First-principles data

Compound & Space group & Case & Method & Remark & Result & observed \\
\hline
WMoS4 & Amm2 & S on W's site & r2SCAN+rVV10 with HSE06 band edges & - & zero phonon line (electron capture at charge 0) 0.83 eV; relaxation energy (electron capture at charge 0) 0.04 eV; emission peak if radiative (electron capture at charge 0) 0.78 eV; emission width at 300 K (electron capture at charge 0) 0.11 eV & - \\
aluminium vanadate (AlVO₄) & I-4 & Mg_Al & r2SCAN with HSE06 band edges & further charges may be stable & zero phonon line (electron capture at charge 0) 3.27 eV; relaxation energy (electron capture at charge 0) 0.94 eV; mean phonon energy (electron capture at charge 0) 89 meV; classical barrier to nonradiative capture (electron capture at charge 0) 1.43 eV; emission peak if radiative (electron capture at charge 0) 2.32 eV; emission width at 300 K (electron capture at charge 0) 0.70 eV & - \\
ScMg₂Pt & Cmcm & - & r2SCAN & - & field gradient Vzz (Sc) 5.28 ×10²¹ V/m²; field gradient's asymmetry (Sc) 0.46; quadrupole coupling size (Sc) 28.1 MHz; highest NQR line (Sc) 5.89 MHz; field gradient Vzz (Mg) -1.45 ×10²¹ V/m²; field gradient's asymmetry (Mg) 0.80 & - \\
BaAu₂SnTe₄ & I222 & - & WC & - & formation energy -0.5 eV per atom & - \\
MgHf₂O₅ & Cmcm & at 600 K & r2SCAN & - & median free path (heat carriers) 42 nm; median speed (heat carriers) 2.9 km/s; median lifetime (heat carriers) 12 ps & - \\
SmVO3 & Pnma & (001) surface, ending in 2 O over O & r2SCAN+U & 4f levels left out & tensile surface stress averaged over directions 1.0 N/m & - \\
BaPbAl₄O₈ & Imm2 & - & r2SCAN & - & distance to the next valence band 0.62 eV & - \\
Sc₃Pd₄In & R-3m & - & r2SCAN & - & volume 18 Å³ per atom & - \\
Rb₃LaAs₂O₆ & P-3m1 & - & r2SCAN shifted to the HSE06 gap & - & refractive index at long wavelengths 1.79; electronic permittivity 3.19; refractive index at 589 nm 1.82; birefringence at long wavelengths 0.065; birefringence at 589 nm 0.074; Abbe number 30 & - \\
SrZrTeO6 & P-31c & electrons & HSE06 with spin–orbit coupling & - & highest power factor over relaxation time (with a coefficient of at least 100 microvolt per K, 300 K) 6.7 ×10¹⁰ W/(m K² s) & - \\
Mg₈Au₂Ge & Immm & - & r2SCAN & - & states at the Fermi level 0.29 per eV per atom & - \\
Lu3Al5O12 & Ia-3d & - & r2SCAN & - & mean linear thermal expansion (100 K) 2.6 ppm/K; mean linear thermal expansion (200 K) 5.2 ppm/K; mean linear thermal expansion (300 K) 6.7 ppm/K; mean linear thermal expansion (400 K) 7.5 ppm/K; mean linear thermal expansion (500 K) 8.0 ppm/K; mean linear thermal expansion (700 K) 8.5 ppm/K & linear thermal expansion coefficient = 8.8 10⁻⁶/K (ceramic) \\
YMnInS₃ & Pnma & - & r2SCAN & - & electron density of states mass 1.0 m_e; effective density of conduction states at 300 K 2.6e+19 per cm³; distance to the next conduction band of its spin 0.05 eV; hole mass 2.4 m_e; hole density of states mass 5.1 m_e; effective density of valence states at 300 K 2.9e+20 per cm³ & - \\
Hf4Zr3N & C2 & - & r2SCAN & - & density 10.20 g/cm³; energy above competing phases 27 meV/atom; cohesive energy 6.43 eV/atom; states at Fermi level 0.58 per eV per atom & - \\
ordered Hf₀.₅Ti₀.₅TaB₂ & Pmm2 & - & r2SCAN & - & absorption of a small sphere in water (400 to 700 nm) 13 μm²/μm³; absorption of a small sphere in water (700 to 1350 nm) 5.3 μm²/μm³ & - \\
Ag₄TeO₅ & I4/m & - & r2SCAN & - & highest mode slope 5.1 cm-1/GPa; highest mode Gruneisen parameter 0.65; least Gruneisen parameter of modes from 50 cm-1 0.21; bulk modulus 86 GPa & - \\
CaLaAlO₄ & I4mm & - & r2SCAN & - & bulk over shear modulus 1.87; longitudinal sound speed 7.39 km/s; transverse sound speed 4.13 km/s; mean sound speed 4.60 km/s; Debye temperature 597 K; minimum lattice thermal conductivity 1.7 W/(m K) & - \\
Bi₂NiHfO₆ & P2₁/c & - & r2SCAN+U & - & gap slope with pressure 8.5 meV/GPa; calculated gap slope with log volume -1.36 eV; calculated least direct gap slope with log volume -1.36 eV; log moment slope with log volume -0.01; hydrostatic bulk modulus 160 GPa & - \\
Ac₂HgF₈ & C2/m & - & r2SCAN & - & mean Bader charge (Hg) 1.38 e; mean Bader charge (Ac) 2.50 e; mean Bader charge (F) -0.80 e & - \\
Zr₃GaN & Cmcm & - & r2SCAN & - & mean Bader charge (Zr) 1.25 e; mean Bader charge (Ga) -1.77 e; mean Bader charge (N) -1.97 e & - \\
silver(I) selenide (Ag₂Se) & Pnma & - & r2SCAN & - & nearest neighbours (Ag–Se) 2.66 Å & - \\
La2Ni2GeAs & P-6m2 & - & SevenNet-l3i5 (machine-learned potential) & - & formation energy -0.9 eV per atom & - \\
defect chalcopyrite CdAl2Te4 & I-4 & Cd on Al's site, site 2c at 0 0.5 0.25 & r2SCAN+rVV10 with HSE06 band edges & further charges may be stable & zero phonon line (electron capture at charge 0) 2.12 eV; relaxation energy (electron capture at charge 0) 0.26 eV; mean phonon energy (electron capture at charge 0) 18 meV; lower bound on the Huang Rhys factor (electron capture at charge 0) 14.4; classical barrier to nonradiative capture (electron capture at charge 0) 3.38 eV; emission peak if radiative (electron capture at charge 0) 1.86 eV & - \\
NaTl2ScCl6 & P21/c & - & r2SCAN+rVV10 & - & energy above hull 0.0 meV/atom; cohesive energy 3.75 eV/atom; density 4.35 g/cm³; formation energy with spin-orbit coupling -1.922 eV/atom & - \\
BaPtZn₂Sn & I4mm & - & r2SCAN & - & quadrupole coupling size (Zn) 9.49 MHz; highest NQR line (Zn) 2.85 MHz; field gradient Vzz (Sn) 6.01 ×10²¹ V/m²; field gradient's asymmetry (Sn) 0.00 & - \\
Cd₃TeS₂ & Fdd2 & - & HSE06 & - & net magnetic moment 0.0 μB per atom & - \\
Y₄Ag₃Au₂ & P-3m1 & - & r2SCAN & - & formation energy -0.5 eV per atom & - \\
Y₂ZrO₅ & Pnma & - & r2SCAN & - & hole mass (along c) 1.1 m_e; hole mass (along a) 1.7 m_e; hole mass (along b) 1.9 m_e & - \\
Ga₄SnSe₈ & R3m & - & HSEsol & - & net magnetic moment 0.0 μB per atom & - \\
cubic perovskite strontium hafnate & - & positive charge carriers (holes) & HSE06 with spin–orbit coupling & - & Seebeck coefficient at 600 K (doping 1e+18 per cm³) 810 μV/K; Seebeck coefficient at 600 K (doping 1e+19 per cm³) 612 μV/K; Seebeck coefficient at 600 K (doping 1e+20 per cm³) 414 μV/K; Seebeck coefficient at 600 K (doping 1e+21 per cm³) 220 μV/K & - \\
kyawthuite (bismuth antimonate) & - & positive charge carriers (holes) & r2SCAN with spin–orbit coupling & - & Seebeck coefficient at 600 K (doping 1e+18 per cm³) 757 μV/K; Seebeck coefficient at 600 K (doping 1e+19 per cm³) 558 μV/K; Seebeck coefficient at 600 K (doping 1e+20 per cm³) 362 μV/K; Seebeck coefficient at 600 K (doping 1e+21 per cm³) 180 μV/K & - \\
MoGaAl₄ & Cmc2₁ & - & r2SCAN & - & plasma frequency 3.64 eV; rms Fermi velocity 5.32 ×10⁵ m/s; resistivity times mean free path 20.6 ×10⁻¹⁶ Ω m²; lowest plasma frequency 3.32 eV; highest plasma frequency 4.10 eV; resistivity times mean free path along best axis 16.4 ×10⁻¹⁶ Ω m² & - \\